AgMnSe₄Sn (Imma); PBEsol; conventional cell volume 640.4 Å³; number of formula units Z 4
S₂Zr (Pca2₁); r²SCAN; volume of the unit cell (12 atoms) 242.6 Å³